HSE06 predicts that Ba2ZrSnO6 [Fm-3m] has a unit cell volume (Z = 4) of 573.4 Å³.